DFT (r2SCAN) run on Mg2Pt4Si3 (Cmce) finished: bulk modulus = 167 GPa
r2SCAN+U run on LiFe(SO4)F (C2/c) finished: bulk modulus = 77 GPa
DFT (r2SCAN) run on O₁₂P₄SnZn (C2/c, No. 15) finished: bulk modulus = 47 GPa
DFT (r2SCAN) run on Ac₂BaBeS₅ (I4/mcm, No. 140) finished: bulk modulus = 64 GPa